## Li2MgPbSe3S (P1)
TPSS results
unit cell volume: 208.3 Å³
number of formula units Z: 1

## TaWMo4CuIr (Pmm2)
MACE-MPA-0 (machine-learned potential) results
cell volume: 123.9 Å³
number of atoms in the cell: 8

## LaScAl2O6 (R32)
MACE-MPA-0 (machine-learned potential) results
unit cell volume (hexagonal axes, Z = 3): 315.5 Å³
volume per atom: 10.52 Å³

## rhombohedral perovskite GaLaO3
PBE results
cell volume (hexagonal axes, Z = 6): 364.9 Å³